Simulation summary

According to r²SCAN, cubic PtCuSi [F-43m, #216] has a states at the Fermi level of 0.40 per eV per atom.
At the GGA-PBEsol level, cubic ZrZnCu4 [F-43m, #216] shows a volume of 13.3 Å³ per atom.
At the r2SCAN shifted to the HSE06 gap level, triclinic BaNiUS4 [P-1, #2] shows a computed onset above band gap of 0.17 eV, an onset of direct absorption at 10 per μm of 1.66 eV, a direct absorption at 589 nm of 33 per μm and an efficiency of an ideal solar cell 0.5 μm thick by direct absorption of 26.0 %.
According to r²SCAN, Th4PdPt3 [Pmm2] has a states at Fermi level with spin-orbit coupling of 0.59 per eV per atom.
According to r2SCAN+D3(BJ), monoclinic nickel gallium sulfide (NiGa2S4) [C2/m, #12] (-4.5% biaxial strain in the (001) plane) has a net magnetic moment of 0.00 μB per atom.
According to r²SCAN, MnIr2 [Pnma] has a shear modulus of 130 GPa, a Young's modulus of 333 GPa, a Poisson ratio of 0.28, a density of 17.6 g/cm³, a hydrostatic bulk modulus of 250 GPa and a universal anisotropy index of 0.28.
According to r2SCAN+rVV10 with HSE06 band edges, TiTe2(0001) [P-3m1] on top of Mg2Ge(111) [Fm-3m] (remark: this method failed a lab check: a barrier's change between two metals on one substrate) has an electron barrier of 0.477 eV and a hole barrier of -0.0555 eV.
According to r2SCAN+rVV10, SnGeSb2Te2 [P3m1] has a bulk modulus of 33 GPa.
At the r²SCAN level, tetragonal PdPt7Ge2Bi2 [I4/mmm, #139] shows an interband ε2 (3 eV) of 11 and an interband ε2 (5 eV) of 5.8.
According to r²SCAN, tetragonal Ca2Pt4Ga3Ge [P-4m2, #115] has an electrons per atom (filled shells, Pt 5d) of 9.0, a band centre from the Fermi level (filled shells, Pt 5d) of -3.77 eV, an electrons per atom (filled shells, Ga 4s) of 1.3, a band centre from the Fermi level (filled shells, Ga 4s) of -6.89 eV, an electrons per atom (filled shells, Ga 4p) of 2.4 and a band centre from the Fermi level (filled shells, Ga 4p) of -3.57 eV.
At the HSE level, the (10-14) facet of alpha-gallium fluoride (outermost layer F, subsurface GaF, from the bulk band edges) shows a surface electron affinity of 5.96 eV.
According to r²SCAN, monoclinic Y6P2SeS3 [C2/m, #12] has a plasma frequency of 4.07 eV, a rms Fermi velocity of 6.63 ×10⁵ m/s, a resistivity times mean free path of 20.7 ×10⁻¹⁶ Ω m², a lowest plasma frequency of 3.49 eV, a highest plasma frequency of 4.71 eV and a resistivity times mean free path along best axis of 16.2 ×10⁻¹⁶ Ω m².